Formula & Symmetry & System & Method & Remark & Result \\
\hline
ZrCaGeO5 & P-1 & Ge antisite on the Zr site (Ge_{Zr}), 1a site at (0, 0, 0) & r²SCAN with HSE06 band edges & further charges may be stable & emission width at 300 K (electron capture at charge +1) 0.73 eV \\
Ru2Ga2Ge & P-3m1 & - & AM05 & - & density of states within about 0.2 eV of the Fermi level 0.517 states/eV per atom \\
HfO2 & Pca21 & Sc on Hf's site next to Y on Hf's site & r2SCAN & the host may rearrange around Sc_Hf–Y_Hf(+1); a lower state of Sc_Hf–Y_Hf(+1) may be missing; the host may rearrange around Sc_Hf(+1) & binding energy (positive if they attract) (Sc_Hf(+1) + Y_Hf(0) → Sc_Hf–Y_Hf(+1)) 0.23 eV \\
Au2Ag2Cu3 & C2/m & - & r2SCAN & - & electrons per atom (filled shells, Cu 3d) 9.8; band centre from the Fermi level (filled shells, Cu 3d) -2.56 eV; electrons per atom (filled shells, Ag 4d) 9.9; band centre from the Fermi level (filled shells, Ag 4d) -4.90 eV; electrons per atom (filled shells, Au 5d) 9.8; band centre from the Fermi level (filled shells, Au 5d) -4.76 eV \\
Na3InCl6 & P-31c & at 300 K & r²SCAN+rVV10 & - & lattice thermal conductivity (a) 0.89 W/(m K); lattice thermal conductivity (b) 0.89 W/(m K); lattice thermal conductivity (c) 1.0 W/(m K) \\
silicon phosphide & R-3m & n-type conduction & r²SCAN + spin-orbit coupling & The undoped crystal's own electrons and holes change the coefficient by 10 μV/K or more up to 10¹⁸ per cm³ at 600 K and up to 10¹⁹ at 900 K, and the second set's often at heavier doping and lower temperature too. Those values hang on the gap, and on giving electrons and holes the same relaxation time. r2SCAN usually makes a gap too narrow. HSE06 gives these bands a gap of 1.09 eV & highest power factor over relaxation time (with a coefficient of at least 100 microvolt per K, 300 K) 29 ×10¹⁰ W/(m K² s) \\
GaKBr6 & P1 & -1% [001] uniaxial strain & LDA & doubtful: the k-points may have missed a band edge, or a crossing of bands & mean electron mass 2.90 m_e \\
CoSrTeO6 & C2 & - & r²SCAN + spin-orbit coupling & - & orbital moments (spins along [1 0 −0.70], Co) 0.007 μB; orbital moments (spins along b, Co) 0.038 μB \\
AuLaBa & I4mm & - & r2SCAN & - & bulk modulus 31 GPa \\
In4CuIr & I4/mcm & - & r2SCAN & - & electrons per atom (filled shells, Ir 5d) 8.2; band centre from the Fermi level (filled shells, Ir 5d) -2.71 eV; electrons per atom (filled shells, Cu 3d) 9.7; band centre from the Fermi level (filled shells, Cu 3d) -3.14 eV; electrons per atom (filled shells, In 5s) 1.1; band centre from the Fermi level (filled shells, In 5s) -5.65 eV \\
AlCsP2TeS6 & C2 & - & r²SCAN+rVV10 & - & energy above hull 53 meV/atom; cohesive energy 3.65 eV/atom; density 2.96 g/cm³; formation energy with spin-orbit coupling -0.689 eV/atom \\
germanium dioxide & P21/c & (1 0 0) slab & r2SCAN & - & surface energy 1.51 J/m2 \\
MnCaOS & Cmc21 & - & r2SCAN & - & volume 18.1 Å³/atom \\
Mg2BaF6 & P4/mmm & (1 0 0) slab, terminated by half a layer of BaF2, with Mg2F4 beneath, from the bulk band edges & HSE06 & - & surface ionization energy 8.94 eV \\
CuAg & P21/m & - & EAM (force field) & without LO-TO splitting & top optical phonon 230 cm-1 \\
ZnMg23Y6 & Fm-3m & - & r2SCAN & - & states at the Fermi level 0.62 per eV per atom \\